{"formula": "MgNiP", "sg": "Pnma", "xc": "DFT-r2SCAN", "absorptive part of the interband relative permittivity at 0.5 eV": 44, "absorptive part of the interband relative permittivity at 0.75 eV": 20, "absorptive part of the interband relative permittivity at 1 eV": 15, "absorptive part of the interband relative permittivity at 1.25 eV": 14, "absorptive part of the interband relative permittivity at 1.5 eV": 7.4, "absorptive part of the interband relative permittivity at 2 eV": 6.2}
{"formula": "thorium(IV) nitride (Th3N4)", "sg": "R-3m", "case": "T/K = 300", "xc": "DFT-r2SCAN", "a-axis lattice thermal conductivity of a single 100 nm grain [W/(m·K)]": 4.2, "lattice thermal conductivity along the b axis within a single 100 nm grain [W/(m·K)]": 4.2, "grain-interior phonon thermal conductivity parallel to c at 100 nm grain size [W/(m·K)]": 2.8}